| Formula | Space group | Case | Functional | Remark | Result | experiment |
|---|---|---|---|---|---|---|
| hexagonal Ba3Ca3InBi2 | P-62m | element: F | r2SCAN+rVV10 | - | size of the change of volume for each F atom added 4.0 Å³ | - |
| L21 Co2VGa | - | - | r2SCAN meta-GGA | - | density 8.47 g/cm³; energy above competing phases -101 meV/atom; cohesive energy 4.56 eV/atom; states at Fermi level 0.28 per eV per atom | - |
| cubic LaZn | Pm-3m | at 4 gigapascals | DFT-LDA | - | density of states within about 0.2 eV of the Fermi level 0.925 states/eV per atom; mean Fermi velocity 4.911 10⁵ m/s | - |
| rhombohedral CdCl2 | R-3m | nanosheet, number of layers: 2 | PBE+D3(BJ) | - | cleavage energy 0.20 J/m2 | - |
| tetragonal MoZrN2 | P4/nmm | - | GGA-PBEsol | without LO-TO splitting | highest zone-center phonon 572 cm-1 | - |
| orthorhombic YOs2B2 | Fddd | - | r2SCAN meta-GGA | - | volume 14.6 Å³/atom | - |
| orthorhombic HfOsBe | Pnma | - | r2SCAN meta-GGA | - | density 14.70 g/cm³; cohesive energy 6.58 eV/atom; states at Fermi level 0.37 per eV per atom | - |
| tetragonal IrBe2B2 | I4/mmm | treated as non-magnetic | r2SCAN meta-GGA | - | formation energy 0.13 eV/atom | - |
| SrEuH4 | P21/m | - | r2SCAN+rVV10 | - | largest atomic moment 6.60 μB; magnetisation 0.98 T; lead of parallel spins over the best other order 1 meV per magnetic atom | - |
| rhombohedral Cs3YF6 | R-3 | - | r2SCAN meta-GGA | - | density 4.18 g/cm³; cohesive energy 4.71 eV/atom | - |
| Na2SiN2 | Ibam | - | HSEsol | - | formation energy -0.72 eV/atom | - |
| hexagonal TiNbAlC | P-6m2 | - | r2SCAN meta-GGA | - | lowest optical phonon at the zone centre (negative if imaginary) 91.14 cm⁻¹; resistivity from phonons at 300 K (in the basal plane) 19.19 μΩ cm; resistivity from phonons at 300 K (along c) 38.25 μΩ cm; electron-phonon coupling constant λ 0.225; electrons' mean free path at 300 K 9.934 nm | TiNbAlC (P63/mmc): resistivity = 78 μΩ cm (300 K) |
| Ti2InC | P63/mmc | -1% biaxial strain in the (0001) plane | GGA-PBEsol | - | strain normal to the (0001) plane 0.460 % | - |
| monoclinic Li6O2(O2) | C2/m | temperature: 300 | r2SCAN meta-GGA | - | lattice thermal conductivity in its best direction at 300 K by the Boltzmann equation in r2SCAN 8.09 W/(m K); mean lattice thermal conductivity with one isotope of each element at 300 K by the Boltzmann equation in r2SCAN 6.83 W/(m K); share of the heat-carrying phonons' scattering that is by four-phonon collisions at 300 K by the Boltzmann equation in r2SCAN 12 %; free path beyond which half of the heat is carried at 300 K by the Boltzmann equation in r2SCAN 9.5 nm | - |
| trigonal Li4Mg2ON2 | P-3m1 | gap: HSE06, wavelength: 589, thickness: 500 | r2SCAN with independent particles and HSE06's gap, where absorption reaches 1 per μm | - | photon energy at which absorption reaches 1 per μm 4.04 eV | - |
| orthorhombic PON | I2_12_12_1 | - | HSE06 hybrid DFT | - | theoretical band gap 6.81 eV | - |